Ru4EuP12 (Im-3, #204) was studied in PBE+U, where its largest spin moment on one atom equals 6.630 μB.
Within HSE06, GeI3Cl (R3m, #160) is found to have a theoretical band gap of 2.0 eV.
IrRuSc2 (Fm-3m, #225) was studied in r2SCAN, where its net moment equals 0.0 μB/atom.
Ag3Pt (Pm-3m) (+2.25% biaxial strain in the (001) plane) was studied in PBEsol, where its mean Fermi velocity equals 8.490 10⁵ m/s, its energy relative to the unstrained cell equals 3.951 meV/atom and its mean in-plane stress, positive in tension equals 1.960 GPa.
Within r2SCAN, AlLiTe2 (Pna21, #33) is found to have a net moment of 0.0 μB/atom.
Within B3PW91, alpha-GeTe (R3m, #160) is found to have a theoretical smallest direct gap of 1.506 eV.
Within r2SCAN+rVV10, RhK2P2 (Cmcm, #63) is found to have a net moment of 0.0 μB/atom.
Within r2SCAN, of the electrons alone, at long wavelengths, La2BaS4 (I-42d, #122) is found to have a birefringence of 0.025 and a refractive index of 2.568.